| Compound | Space group | Theory | Result |
|---|---|---|---|
| Y4Pd3Sn | Pmm2 | DFT-r2SCAN | formation enthalpy -0.87 eV per atom |
| FeB-type ZrGe | - | DFT-r2SCAN | electron–phonon mass-enhancement parameter λ 0.13; proportion of the total e-ph coupling strength λ carried by the three lowest-lying branches 15 %; Tc 0.00 K; Tc^aniso 0.00 K; electronic heat capacity coefficient renormalised by electron-phonon coupling 0.88 mJ/(K² mol of formula units); total DOS at the Fermi level (both spins) 0.17 per eV per atom |
| CaAg2ZnIn | Imm2 | DFT-r2SCAN | Ag 4d PDOS per atom integrated over occupied states 9.8; normalized first moment of the occupied Ag 4d projected density of states about EF -5.08 eV; Zn 3d PDOS per atom integrated over occupied states 10; normalized first moment of the occupied Zn 3d projected density of states about EF -7.53 eV; In 5s PDOS per atom integrated over occupied states 1.6; normalized first moment of the occupied In 5s projected density of states about EF -5.46 eV |
| TaAl7 | Fm-3m | DFT-r2SCAN | optical dielectric constant (real part, 633 nm) -20; dielectric loss factor ε″ at 633 nm wavelength 21 |